Simulation summary

orthorhombic perovskite sodium iron trifluoride, (100) face, 5.7 Å film | HSE06 | magnetic moment 0.8 μB per atom
Ca2Pt2Ga intermetallic (space group #15) | r2SCAN | highest phonon energy 30 meV
Zr5CuSn3 (space group P63/mcm) | r2SCAN | rms displacement along one axis at 298 K (Zr) 0.080 Å | rms displacement along one axis at 298 K (Cu) 0.126 Å | rms displacement along one axis at 298 K (Sn) 0.078 Å
Sc3CSF (space group #11) | r2SCAN | mean Bader charge (Sc) 1.52 e | mean Bader charge (C) -2.23 e | mean Bader charge (S) -1.50 e | mean Bader charge (F) -0.83 e
Hf2ON2 (space group #1), C dopant on a N site, site 1a at 0.5 0.26 0.03 | r2SCAN with HSE06 band edges (remark: further charges may be stable) | zero phonon line (electron capture at charge 0) 2.11 eV | relaxation energy (electron capture at charge 0) 0.73 eV | mean phonon energy (electron capture at charge 0) 53 meV | lower bound on the Huang Rhys factor (electron capture at charge 0) 13.8 | emission peak if radiative (electron capture at charge 0) 1.39 eV
tantalum iron germanide TaFeGe (space group #62) | r2SCAN | largest spin moment within a sphere 2.51 μB | mean spin splitting in the top 1 eV of filled states 0.089 eV | mean spin splitting in the bottom 1 eV of empty states 0.060 eV | best other order less best altermagnet 14 meV per magnetic atom
Ca2Rh2In7Sn intermetallic (space group #1), close pair | HSE12s | density of states within about 0.4 eV of the Fermi level 0.209 states/eV per atom
lead manganese chromium oxide Pb2Mn2CrO9 (space group #2) | r2SCAN+U | mean Bader charge (Pb) 1.55 e | mean Bader charge (Mn) 1.99 e | mean Bader charge (Cr) 2.17 e | mean Bader charge (O) -1.03 e
Ba4CuSb3O12 (space group #229) | r2SCAN | absorption of a small sphere in water (400 to 700 nm) 5.4 μm²/μm³ | absorption of a small sphere in water (700 to 1350 nm) 5.2 μm²/μm³
Be2TeS (space group #122), mobile electrons | r2SCAN+SOC | Seebeck coefficient at 600 K (doping 1e+18 per cm³) -557 μV/K | Seebeck coefficient at 600 K (doping 1e+19 per cm³) -361 μV/K | Seebeck coefficient at 600 K (doping 1e+20 per cm³) -178 μV/K | Seebeck coefficient at 600 K (doping 1e+21 per cm³) -53 μV/K
KAsS3 (space group #4) | r2SCAN+rVV10 | band centre from the valence band top (filled shells, S 3p) -2.74 eV
calcium magnesium telluride Ca5MgTe6 (space group #12), at 300 K | r2SCAN+rVV10 | median free path (heat carriers) 58 nm | median speed (heat carriers) 2.1 km/s | median lifetime (heat carriers) 27 ps